DFT results

## trigonal CsFeAlH6 (P312, trigonal)
r2SCAN+rVV10 results
cell volume: 103.8 Å³
number of atoms in the cell: 9
volume per atom: 11.53 Å³

## cubic CdTe
r2SCAN meta-GGA results
cell volume: 282.0 Å³
number of atoms in the cell: 8

## tetragonal ordered AlSb0.5As0.5 (P-4m2, tetragonal)
HSEsol results
cell volume (4 atoms): 102.1 Å³
volume per atom: 25.52 Å³

## rhombohedral Zr6RhPt (R-3, rhombohedral)
r2SCAN meta-GGA results
cell volume (hexagonal axes, Z = 3): 481.4 Å³

## Zn2ScGa3O8 (R-3m)
DFT (PBEsol) results
cell volume (hexagonal axes, 42 atoms): 449.9 Å³

## hexagonal HfMoN2 (P-6m2, hexagonal)
DFT (PBE) results
cell volume (4 atoms): 43.48 Å³
volume per atom: 10.87 Å³

## NbWSe3Te (P3m1)
DFT-LDA results
cell volume (Z = 1): 127.5 Å³

## rhombohedral BiInO3 (R3c, rhombohedral)
MACE-MPA-0+D3(BJ) (machine-learned potential) results
cell volume (hexagonal axes, Z = 6): 437.2 Å³

## rhombohedral K2PbSe2O8 (R-3m, rhombohedral)
DFT (PBEsol) results
cell volume (hexagonal axes, Z = 3): 593.2 Å³
volume per atom: 15.21 Å³

## chalcopyrite ZnSnAs2
rVV10 results
cell volume (16 atoms): 427.7 Å³

## hexagonal TaSiC2 (P63mc, hexagonal)
PET-OMat-S (machine-learned potential) results
cell volume: 99.19 Å³
number of formula units Z: 2
volume per atom: 12.40 Å³

## hexagonal MnRh3B2C2 (P-6m2, hexagonal)
SevenNet-l3i5 (machine-learned potential) results
cell volume (8 atoms): 82.67 Å³
volume per atom: 10.33 Å³

## trigonal Cd3SeTe2 (P-3m1, trigonal)
revTPSS results
cell volume (6 atoms): 156.0 Å³

## YbAs (Fm-3m)
r2SCAN meta-GGA results
cell volume (8 atoms): 192.7 Å³

## orthorhombic Ga4N2PAs (Pmm2, orthorhombic)
rev-vdW-DF2 results
cell volume (Z = 1): 162.1 Å³
volume per atom: 20.26 Å³

## PtNiAl2 (Fm-3m)
DFT (PBEsol) results
cell volume: 209.6 Å³
number of formula units Z: 4

## rhombohedral CuCo3 (R-3m, rhombohedral)
SevenNet-0 (machine-learned potential) results
cell volume (hexagonal axes, 12 atoms): 133.6 Å³

## trigonal KMgIrCl6 (P312, trigonal)
r2SCAN meta-GGA results
cell volume: 239.3 Å³
number of formula units Z: 1

## monoclinic InGa4PAs4 (Cm, monoclinic)
SevenNet-l3i5+D3(BJ) (machine-learned potential) results
cell volume: 465.6 Å³
number of formula units Z: 2

## rhombohedral NaSn (R-3m, rhombohedral)
r2SCAN meta-GGA results
cell volume (hexagonal axes, Z = 6): 358.4 Å³

## tetragonal CoNi3Si8 (I4/mmm, tetragonal)
r2SCAN meta-GGA results
cell volume (48 atoms): 612.4 Å³

## monoclinic FeTa2Te6 (C2/m, monoclinic)
r2SCAN+rVV10 results
cell volume (36 atoms): 972.0 Å³

## BaSrTe2 (R-3m)
DFT (PBEsol) results
cell volume (hexagonal axes, 12 atoms): 466.3 Å³
volume per atom: 38.86 Å³

## monoclinic Ni4AgCuBi2 (Pm, monoclinic)
DFT (PBE) results
cell volume: 132.1 Å³
number of formula units Z: 1

## wurtsalt ZnZrN2
r2SCAN meta-GGA results
cell volume (Z = 1): 49.12 Å³

## hexagonal Mg3In (P63/mmc, hexagonal)
r2SCAN meta-GGA results
cell volume: 177.6 Å³
number of atoms in the cell: 8

## rhombohedral Pt2AgCu4 (R3m, rhombohedral)
EAM (force field) results
cell volume (hexagonal axes, 21 atoms): 278.6 Å³

## V2TaIr9 (P4/mmm)
SevenNet-0 (machine-learned potential) results
cell volume (Z = 1): 174.4 Å³

## tetragonal Nb5Ir4Pd (P4/mmm, tetragonal)
MACE-MPA-0 (machine-learned potential) results
cell volume: 162.6 Å³
number of formula units Z: 1
volume per atom: 16.26 Å³

## hexagonal Cs2RbBi (P63/mmc, hexagonal)
r2SCAN+rVV10 results
cell volume: 431.4 Å³
number of atoms in the cell: 8
volume per atom: 53.92 Å³

## monoclinic SrCd2PbTeSe3 (Pm, monoclinic)
PET-OMAD-S (machine-learned potential) results
cell volume: 246.8 Å³
number of formula units Z: 1

## monoclinic Ta2Nb2Mo2C3 (C2/m, monoclinic)
MACE-MPA-0 (machine-learned potential) results
cell volume: 241.8 Å³
number of formula units Z: 2
volume per atom: 13.43 Å³